First-principles data

According to a learned potential (on structures that it relaxed and DFT didn't), BaMgO2 (space group P3121) (ion: H, by: interstitial, directions: 1) has a MLIP migration barrier of interstitial H along the lowest-energy path of 0.58 eV.